Computed values

compound & space group & case & method & mean atomic volume [A^3/atom] \\
\hline
Hf₂N₃Zn & R3m, rhombohedral & - & DFT (PBEsol) & 11.7 \\
AlF₆MgNa & I4̄, tetragonal & - & DFT (r2SCAN) & 11.5 \\
zinc blende Si₀.₅Ge₀.₅ & - & -0.8% biaxial strain in the (001) plane & DFT (PBE) & 21.9 \\
CdNaSb & Pnma, orthorhombic & - & DFT (r2SCAN) & 26.9 \\